DFT results

At the r2SCAN meta-GGA level, MgCo<sub>4</sub>Si<sub>6</sub> (I-42m, No. 121) shows a unscreened plasma energy of free electrons of 3.05 eV, a least unscreened plasma energy over polarisations of 1.79 eV, a lowest plasmon of 20.46 eV, a sunlight absorbed by an opaque piece of 56 %, a daylight through a 10 nm film of 30 % and a width of hyperbolic range of 0.00 eV.
According to r2SCAN meta-GGA, Li<sub>2</sub>Sr<sub>3</sub>Tl (P-3m1, No. 164) has a unscreened plasma energy of free electrons of 2.13 eV, a lowest plasmon of 6.07 eV, a plasmonic quality −ε1/ε2 at 633 nm of 0.33, a sunlight absorbed by an opaque piece of 40 %, a daylight through a 10 nm film of 42 % and a width of hyperbolic range of 0.00 eV.
According to r2SCAN meta-GGA, TiIrPdZn (I-4m2, No. 119) has a unscreened plasma energy of free electrons of 4.63 eV, a least unscreened plasma energy over polarisations of 2.16 eV, a lowest plasmon of 13.32 eV, a sunlight absorbed by an opaque piece of 42 %, a daylight through a 10 nm film of 17 % and a width of hyperbolic range of 0.00 eV.
According to r2SCAN meta-GGA, Zr<sub>3</sub>NiC (Cmcm, No. 63) has a unscreened plasma energy of free electrons of 2.82 eV, a least unscreened plasma energy over polarisations of 2.29 eV, a lowest plasmon of 17.32 eV, a plasmonic quality −ε1/ε2 at 633 nm of 0.25, a sunlight absorbed by an opaque piece of 44 % and a daylight through a 10 nm film of 31 %.
At the r2SCAN meta-GGA level, BaCaPd<sub>4</sub>Sn<sub>2</sub> (P-6m2, No. 187) shows a unscreened plasma energy of free electrons of 5.23 eV, a least unscreened plasma energy over polarisations of 1.79 eV, a lowest plasmon of 10.74 eV, a plasmonic quality −ε1/ε2 at 633 nm of 0.49, a sunlight absorbed by an opaque piece of 38 % and a daylight through a 10 nm film of 52 %.
At the r2SCAN meta-GGA level, Ti<sub>2</sub>NbMo<sub>3</sub> (Imma, No. 74) shows a unscreened plasma energy of free electrons of 6.11 eV, a least unscreened plasma energy over polarisations of 5.58 eV, a lowest plasmon of 10.98 eV, a plasmonic quality −ε1/ε2 at 633 nm of 0.11, a sunlight absorbed by an opaque piece of 31 % and a daylight through a 10 nm film of 22 %.
According to r2SCAN meta-GGA, Y<sub>2</sub>RhGe (P2<sub>1</sub>/m, No. 11) has a unscreened plasma energy of free electrons of 2.68 eV, a least unscreened plasma energy over polarisations of 2.21 eV, a lowest plasmon of 14.34 eV, a plasmonic quality −ε1/ε2 at 633 nm of 0.08, a sunlight absorbed by an opaque piece of 44 % and a daylight through a 10 nm film of 30 %.
According to r2SCAN meta-GGA, CaGaAl (P6<sub>3</sub>mc, No. 186) has a unscreened plasma energy of free electrons of 2.13 eV, a least unscreened plasma energy over polarisations of 1.59 eV, a lowest plasmon of 13.15 eV, a sunlight absorbed by an opaque piece of 42 %, a daylight through a 10 nm film of 12 % and a width of hyperbolic range of 0.00 eV.
At the r2SCAN+rVV10 level, Ba2BiSb2 (Immm) shows a unscreened plasma energy of free electrons of 3.69 eV, a least unscreened plasma energy over polarisations of 0.94 eV, a lowest plasmon of 10.49 eV, a sunlight absorbed by an opaque piece of 54 %, a daylight through a 10 nm film of 36 % and a width of hyperbolic range of 0.39 eV.
According to r2SCAN meta-GGA, YZnSi (P63/mmc) has a unscreened plasma energy of free electrons of 4.36 eV, a least unscreened plasma energy over polarisations of 3.87 eV, a lowest plasmon of 14.90 eV, a sunlight absorbed by an opaque piece of 53 %, a daylight through a 10 nm film of 25 % and a width of hyperbolic range of 0.00 eV.
At the r2SCAN meta-GGA level, ScRhAgIn (F-43m, No. 216) shows a unscreened plasma energy of free electrons of 5.40 eV, a lowest plasmon of 6.28 eV, a plasmonic quality −ε1/ε2 at 633 nm of 0.01, a sunlight absorbed by an opaque piece of 43 %, a daylight through a 10 nm film of 36 % and a mean interband ε2 from 800 to 2500 nm of 24.
At the r2SCAN meta-GGA level, Ag<sub>6</sub>Zn<sub>12</sub>Al (R-3, No. 148) shows a unscreened plasma energy of free electrons of 4.49 eV, a least unscreened plasma energy over polarisations of 4.42 eV, a lowest plasmon of 10.69 eV, a plasmonic quality −ε1/ε2 at 633 nm of 0.80, a sunlight absorbed by an opaque piece of 25 % and a daylight through a 10 nm film of 14 %.
According to r2SCAN meta-GGA, Sr<sub>2</sub>Au<sub>3</sub>Zn<sub>5</sub> (Ibam, No. 72) has a unscreened plasma energy of free electrons of 4.60 eV, a least unscreened plasma energy over polarisations of 4.13 eV, a lowest plasmon of 10.30 eV, a plasmonic quality −ε1/ε2 at 633 nm of 0.96, a sunlight absorbed by an opaque piece of 26 % and a daylight through a 10 nm film of 29 %.
At the r2SCAN meta-GGA level, Ca<sub>2</sub>NiPdN (P4/mmm, No. 123) shows a unscreened plasma energy of free electrons of 3.36 eV, a least unscreened plasma energy over polarisations of 1.27 eV, a lowest plasmon of 4.81 eV, a width of clear window above plasmon of 0.00 eV, a sunlight absorbed by an opaque piece of 46 % and a daylight through a 10 nm film of 29 %.
According to r2SCAN meta-GGA, Pd5Ga2Al (Pbam) has a unscreened plasma energy of free electrons of 3.77 eV, a least unscreened plasma energy over polarisations of 3.42 eV, a lowest plasmon of 17.06 eV, a plasmonic quality −ε1/ε2 at 633 nm of 0.44, a sunlight absorbed by an opaque piece of 35 % and a daylight through a 10 nm film of 28 %.
At the r2SCAN meta-GGA level, Dy3Cu4Ge4 (Immm) shows a unscreened plasma energy of free electrons of 3.22 eV, a least unscreened plasma energy over polarisations of 2.55 eV, a lowest plasmon of 15.89 eV, a sunlight absorbed by an opaque piece of 51 %, a daylight through a 10 nm film of 28 % and a width of hyperbolic range of 0.00 eV.
At the r2SCAN meta-GGA level, YMgGa<sub>6</sub> (P4/mmm, No. 123) shows a unscreened plasma energy of free electrons of 7.42 eV, a least unscreened plasma energy over polarisations of 7.36 eV, a lowest plasmon of 14.02 eV, a plasmonic quality −ε1/ε2 at 633 nm of 0.98, a sunlight absorbed by an opaque piece of 20 % and a daylight through a 10 nm film of 11 %.
At the r2SCAN+rVV10 level, scandium monotelluride (P-6m2, No. 187) shows a unscreened plasma energy of free electrons of 2.28 eV, a least unscreened plasma energy over polarisations of 2.20 eV, a lowest plasmon of 16.69 eV, an interband onset of 0.44 eV, a sunlight absorbed by an opaque piece of 64 % and a daylight through a 10 nm film of 41 %.
According to r2SCAN meta-GGA, Sc<sub>6</sub>AgZn<sub>5</sub> (Cmmm, No. 65) has a unscreened plasma energy of free electrons of 3.97 eV, a least unscreened plasma energy over polarisations of 3.73 eV, a lowest plasmon of 12.88 eV, a sunlight absorbed by an opaque piece of 48 %, a daylight through a 10 nm film of 32 % and a width of hyperbolic range of 0.00 eV.
According to r2SCAN meta-GGA, Mg<sub>7</sub>Zn<sub>2</sub>Al<sub>2</sub> (C2/m, No. 12) has a unscreened plasma energy of free electrons of 6.10 eV, a least unscreened plasma energy over polarisations of 5.65 eV, a lowest plasmon of 12.07 eV, a plasmonic quality −ε1/ε2 at 633 nm of 1.8, a sunlight absorbed by an opaque piece of 15 % and a daylight through a 10 nm film of 16 %.
According to r2SCAN meta-GGA, Au<sub>6</sub>In (P4/mmm, No. 123) has a unscreened plasma energy of free electrons of 6.41 eV, a least unscreened plasma energy over polarisations of 6.28 eV, a plasmonic quality −ε1/ε2 at 633 nm of 2.5, a sunlight absorbed by an opaque piece of 23 %, a daylight through a 10 nm film of 43 % and a width of hyperbolic range of 0.00 eV.
At the r2SCAN meta-GGA level, La<sub>2</sub>Ir<sub>2</sub>Si (C2/c, No. 15) shows a unscreened plasma energy of free electrons of 2.55 eV, a least unscreened plasma energy over polarisations of 2.20 eV, a lowest plasmon of 13.03 eV, a sunlight absorbed by an opaque piece of 47 %, a daylight through a 10 nm film of 26 % and a width of hyperbolic range of 0.00 eV.
At the r2SCAN meta-GGA level, La<sub>2</sub>InGa (Fm-3m, No. 225) shows a unscreened plasma energy of free electrons of 3.44 eV, a lowest plasmon of 11.95 eV, a plasmonic quality −ε1/ε2 at 633 nm of 0.08, a sunlight absorbed by an opaque piece of 38 %, a daylight through a 10 nm film of 19 % and a mean interband ε2 from 800 to 2500 nm of 39.
According to r2SCAN meta-GGA, Ir5Pt (Cmmm) has a unscreened plasma energy of free electrons of 8.32 eV, a least unscreened plasma energy over polarisations of 7.69 eV, a plasmonic quality −ε1/ε2 at 633 nm of 0.67, a sunlight absorbed by an opaque piece of 20 %, a daylight through a 10 nm film of 10 % and a width of hyperbolic range of 0.00 eV.
According to r2SCAN meta-GGA, Cu<sub>7</sub>Ag (C2/m, No. 12) has a unscreened plasma energy of free electrons of 8.71 eV, a plasmonic quality −ε1/ε2 at 633 nm of 1.4, a sunlight absorbed by an opaque piece of 18 %, a daylight through a 10 nm film of 41 % and a mean interband ε2 from 800 to 2500 nm of 2.5.
At the r2SCAN+rVV10 level, AgSn<sub>2</sub>SeS<sub>3</sub> (R-3m, No. 166) shows a unscreened plasma energy of free electrons of 2.60 eV, a lowest plasmon of 0.91 eV, a width of clear window above plasmon of 0.76 eV, a sunlight absorbed by an opaque piece of 71 %, a daylight through a 10 nm film of 58 % and a width of hyperbolic range of 0.00 eV.
At the r2SCAN meta-GGA level, YPtCuAl<sub>2</sub> (I4mm, No. 107) shows a unscreened plasma energy of free electrons of 5.70 eV, a least unscreened plasma energy over polarisations of 4.73 eV, a lowest plasmon of 14.79 eV, a plasmonic quality −ε1/ε2 at 633 nm of 0.86, a sunlight absorbed by an opaque piece of 31 % and a daylight through a 10 nm film of 37 %.
According to r2SCAN meta-GGA, CaMn<sub>2</sub>Si<sub>2</sub>C (P4/mmm, No. 123) has a unscreened plasma energy of free electrons of 2.66 eV, a least unscreened plasma energy over polarisations of 1.62 eV, a lowest plasmon of 16.55 eV, a plasmonic quality −ε1/ε2 at 633 nm of 0.05, a sunlight absorbed by an opaque piece of 45 % and a daylight through a 10 nm film of 25 %.
At the r2SCAN meta-GGA level, MoPd<sub>3</sub> (I4/mmm, No. 139) shows a unscreened plasma energy of free electrons of 5.02 eV, a least unscreened plasma energy over polarisations of 3.09 eV, a lowest plasmon of 8.96 eV, a sunlight absorbed by an opaque piece of 34 %, a daylight through a 10 nm film of 8 % and a width of hyperbolic range of 0.00 eV.
According to r2SCAN+rVV10, Ca<sub>3</sub>Au<sub>2</sub>Bi<sub>2</sub> (Cmmm, No. 65) has a unscreened plasma energy of free electrons of 4.97 eV, a least unscreened plasma energy over polarisations of 3.54 eV, a lowest plasmon of 2.57 eV, a width of clear window above plasmon of 0.00 eV, a sunlight absorbed by an opaque piece of 43 % and a daylight through a 10 nm film of 32 %.
At the r2SCAN meta-GGA level, TaV<sub>5</sub>C<sub>3</sub> (C2/m, No. 12) shows a unscreened plasma energy of free electrons of 3.59 eV, a least unscreened plasma energy over polarisations of 3.32 eV, a lowest plasmon of 21.51 eV, a sunlight absorbed by an opaque piece of 43 %, a daylight through a 10 nm film of 21 % and a width of hyperbolic range of 0.00 eV.
At the r2SCAN meta-GGA level, ScMgPdAu (F-43m, No. 216) shows a unscreened plasma energy of free electrons of 6.59 eV, a lowest plasmon of 11.32 eV, a plasmonic quality −ε1/ε2 at 633 nm of 1.2, a sunlight absorbed by an opaque piece of 28 %, a daylight through a 10 nm film of 54 % and a mean interband ε2 from 800 to 2500 nm of 26.